Simulation summary

Q: What does HSE06 give for TlIn5S6 (P2_1/m, No. 11)?
A: The electron Fermi-surface complexity factor calculated with the HSE06 hybrid functional is 2.1, the HSE06 conduction-band effective mass in the light-mass direction is 0.27 m_e, the effective mass m* of electrons along the axis of largest mass from the HSE06 hybrid functional is 1.21 m_e, the minimum same-k energy spacing from the lowest conduction band to the next near the conduction band minimum in HSE06 is 0.26 eV, the assured Fermi surface complexity factor for electrons from HSE06 is 2.1 and the assured electron density-of-states effective mass (HSE06) is 0.70 m_e.

Q: What does HSE06 give for InGa2N3 (Cmc2_1, No. 36)?
A: The electron Fermi-surface complexity factor calculated with the HSE06 hybrid functional is 0.9, the HSE06 conduction-band effective mass in the light-mass direction is 0.17 m_e, the effective mass m* of electrons along the axis of largest mass from the HSE06 hybrid functional is 0.18 m_e, the minimum same-k energy spacing from the lowest conduction band to the next near the conduction band minimum in HSE06 is 2.64 eV, the assured Fermi surface complexity factor for electrons from HSE06 is 0.9 and the assured electron density-of-states effective mass (HSE06) is 0.17 m_e.